DFT results

A neutral Ge monovacancy (site 3 of 7) in C4Ge7Si3 [#8] (calculated in a cell of 42 atoms) was studied in GFN1-xTB (tight binding), where its density of states within about 0.4 eV of the Fermi energy equals 0.209 states/eV per atom. Within r²SCAN+rVV10, AgIn2MgTe4 [#42] is found to have a 4d-projected electron count per Ag site in the occupied bands of 9.9, a centre of gravity of the occupied Ag 4d states with respect to the Fermi energy of -4.65 eV, a 5s-projected electron count per In site in the occupied bands of 1.3, a centre of gravity of the occupied In 5s states with respect to the Fermi energy of -6.14 eV, a 5p-projected electron count per In site in the occupied bands of 1.7 and a 5s-projected electron count per Te site in the occupied bands of 1.7. Within r²SCAN+rVV10, Cl11Hg5Tl [#12] is found to have an rms displacement u_rms of Tl along [100] at T = 298 K of 0.300 Å, an rms displacement of Tl along the b axis at 298 K of 0.239 Å, a root mean square atomic displacement (Tl, ∥ c, 298 K) of 0.181 Å, an rms displacement u_rms of Hg along [100] at T = 298 K of 0.169 Å, an rms displacement of Hg along the b axis at 298 K of 0.189 Å and a root mean square atomic displacement (Hg, ∥ c, 298 K) of 0.162 Å. Within DFT-PBEsol, NbNi2 [#194] (-3% equibiaxial strain in (0001)) is found to have a density of states within about 0.4 eV of the Fermi energy of 1.294 states/eV per atom, a strain energy Es of 33.93 meV atom⁻¹ and a direction-averaged in-plane stress σip (positive for tension) of -14.91 GPa. A (010)-oriented surface of Cd2Pb2S3Te [#8] (6.1 Å thick film) was studied in HSEsol+SOC (remark: doubtful: it includes the strain energy of another functional's geometry), where its surface energy γ equals 0.28 J/m^2. RhS3TlU [#63] was studied in DFT-r2SCAN, where its total magnetic moment per atom equals 0.00 Bohr magnetons per atom. Within r²SCAN+rVV10, a lithium(110) (Im-3m)/magnesium oxide (100) (Fm-3m) junction (remark: this method failed a lab check: work of separation) is found to have an ideal work of separation of 0.888 J/m^2. Within DFT-r2SCAN, Au4InPd [#12] is found to have a 5p-projected electron count per In site in the occupied bands of 2.3 and a centre of gravity of the occupied In 5p states with respect to the Fermi energy of -4.40 eV. MgTaCo2 [Fm-3m] was studied in PET-OMat-S (machine-learned potential), where its Voigt–Reuss–Hill shear modulus equals 78.69 GPa, its VRH Young's modulus equals 203.7 GPa, its elastic constant C11 equals 247.3 GPa, its elastic constant C12 equals 124.2 GPa, its elastic constant C44 equals 92.72 GPa and its ν_VRH equals 0.294. CuO3Ti [#2] was studied in DFT-r2SCAN, where its rms displacement u_rms of O along [100] at T = 298 K equals 0.076 Å, its rms displacement of O along the b axis at 298 K equals 0.075 Å and its root mean square atomic displacement (O, ∥ c, 298 K) equals 0.074 Å. Within DFT-r2SCAN, Ge3La4Ni [#25] is found to have a ρλ figure of merit along the worst transport axis of 266 ×10⁻¹⁶ Ω m². Within r²SCAN+rVV10, BaMgSe2 [Pnma] is found to have an electron DOS effective mass of 0.48 m₀, an effective density of states at the conduction band edge at 300 K of 8.2e+18 cm⁻³, an energy distance from the lowest conduction band to the next of 0.33 eV, a valence-band hole effective mass of 0.63 m₀, a density-of-states mass md* for holes of 1.8 m₀ and an effective density of states for holes at T = 300 K of 5.9e+19 cm⁻³.